DFT results

HSE06 hybrid DFT gives S on Ti's site in amorphous TiO2 (mean over sites) (remark: this method failed its lab check; a learned potential made the glass) a (2+/0) level relative to the valence band maximum of 3.07 eV and a (2+/0) level's depth below the conduction band minimum of 1.17 eV.